Computed values

Within DFT-r2SCAN, HfZr4 (Immm) (-1% biaxial strain in the (010) plane) is found to have a lowest optical phonon frequency at Γ (imaginary shown as negative) of 68.86 1/cm.